Simulation summary

1. Al8P5BiAs2 (space group Pm): DFT (PBEsol) unit cell volume (16 atoms) 355.0 Å³
2. C3Si5 (space group Cmm2): PET-OMat-S (machine-learned potential) unit cell volume 200.8 Å³, number of atoms in the cell 16
3. VSnAsO6 (space group P312): r2SCAN meta-GGA (remark: not the ground state) unit cell volume 93.61 Å³, number of atoms in the cell 9
4. Mg4C3N6Cl2 (space group P-3m1): r²SCAN+rVV10 unit cell volume (15 atoms) 193.7 Å³
5. rock-salt CaS (space group Fm-3m): r2SCAN meta-GGA unit cell volume (8 atoms) 185.6 Å³
6. Sc4HfZrO10 (space group Amm2): DFT (PBEsol) unit cell volume 426.3 Å³, number of formula units Z 2, volume per atom 13.32 Å³
7. TiLiNaF6 (space group P312): PET-MAD-S 1.6 (machine-learned potential) unit cell volume 102.2 Å³, number of formula units Z 1, volume per atom 11.36 Å³
8. TaIr3 (space group R-3m): r2SCAN meta-GGA unit cell volume (hexagonal axes) 533.3 Å³, number of formula units Z 9
9. Ge3Si6C (space group R3m): r2SCAN meta-GGA unit cell volume (hexagonal axes, 30 atoms) 566.7 Å³
10. antiperovskite InSc3B (space group Pm-3m): r2SCAN meta-GGA unit cell volume (Z = 1) 102.6 Å³, volume per atom 20.52 Å³
11. BeMg3N2O (space group P4/mmm): r2SCAN meta-GGA unit cell volume (7 atoms) 71.54 Å³, volume per atom 10.22 Å³
12. TaInOF4 (space group P4/mmm): HSE06 hybrid DFT unit cell volume 133.3 Å³, number of atoms in the cell 7, volume per atom 19.05 Å³